We ran OFR2 on AsTe in Fm-3m (-0.5% uniaxial strain along [001]) and found that its density of states within about 0.2 eV of the Fermi level is 0.497 states/eV per atom, its mean Fermi velocity is 15.31 10⁵ m/s, its energy relative to the unstrained cell is 0.272 meV/atom and its uniaxial stress, positive in tension is -0.719 GPa.